Simulation summary

When NiPt<sub>2</sub>Fe<sub>3</sub> (P4/mmm, tetragonal) is calculated with PBEsol, the electronic density of states near the Fermi level (within about 0.4 eV) is 0.826 states/eV per atom, the spin polarization ratio near the Fermi energy is -39.20 %, the Γ-point frequency of the computational cell's topmost phonon branch is 279.6 cm^-1 and the largest on-site spin moment is 2.828 μ_B. When InCuAg (P-6m2, hexagonal) (at 9 GPa) is calculated with LAK, the electronic density of states near the Fermi level (within about 0.4 eV) is 0.186 states/eV per atom. When a neutral aluminum-on-iridium antisite in Al<sub>8</sub>Ir<sub>2</sub>Mo (Immm, orthorhombic) (supercell size: 44 atoms) is calculated with r²SCAN, the electronic density of states near the Fermi level (within about 0.4 eV) is 0.302 states/eV per atom. We ran PBEsol on Ga<sub>3</sub>Ag<sub>2</sub>Ba (P6/mmm, hexagonal) and found that its electronic density of states near the Fermi level (within about 0.4 eV) is 0.375 states/eV per atom, its G<sub>VRH</sub> is 32.20 GPa, its Hill Young's modulus E<sub>H</sub> is 83.10 GPa, its c<sub>11</sub> is 96.94 GPa, its c<sub>12</sub> is 46.93 GPa and its c<sub>13</sub> is 44.59 GPa.